Calculated properties

Calculations on rhombohedral germanium telluride (biaxially strained by +1% in the (0001) plane) with rSCAN yield a theoretical smallest direct gap of 0.864 eV.
With HSE06 hybrid DFT, we obtain for Sc2AlN3 (Immm) a theoretical smallest direct gap of 2.890 eV.
Calculations on copper indium sulfide (R-3m) with DFT (PBEsol) yield a theoretical smallest direct gap of 1.118 eV. As measured, CuInS2 (chalcopyrite, I-42d) has a band gap of 1.53 eV (300 K).
Calculations on B1 potassium iodide with LDA (VWN) yield a theoretical smallest direct gap of 3.656 eV. Experimentally, it has a band gap of 6.07 eV (NaCl structure).
Calculations on antifluorite beryllium carbide (under an applied pressure of 5 GPa) with GW (G₀W₀@PBE) yield a theoretical smallest direct gap of 5.364 eV.
Calculations on cesium peroxide (P63/mmc) with revPBE+D3 yield a theoretical smallest direct gap of 2.409 eV.
With rev-vdW-DF2, we obtain for Sc2Ge2Te5 (P-3m1) a theoretical smallest direct gap of 0.777 eV.
With PBE0@PBE, we obtain for α-lithium gallate (-1.2% [11-20] uniaxial strain) a theoretical smallest direct gap of 6.735 eV. Experimentally, unstrained LiGaO2 (Pna21) has a band gap of 5.2 eV.
Calculations on GaAl4P5 (I-4) with DFT (PBEsol) yield a theoretical smallest direct gap of 1.931 eV.
Calculations on LiBC (P63/mmc) (+1% uniaxial strain along [1-100], other dimensions held) with DFT (PBEsol) yield a theoretical smallest direct gap of 1.344 eV.
Calculations on CuAu-ordered AlGaN2 (P-4m2) with DFT-LDA yield a theoretical smallest direct gap of 2.869 eV.
Calculations on Ge3Si2Sn (Imm2) with HSEsol yield a theoretical smallest direct gap of 1.112 eV.